PBEsol gives AgPd2Sr2 [Immm] (shear strain of +0.75% between the [010] and [100] directions) (remark: without LO-TO splitting) a top zone-centre optical mode of 170 cm-1. r2SCAN+rVV10 predicts that Ce3CaRb3S8 [R-3m] has a m(Ce) of 0.39 Bohr magnetons.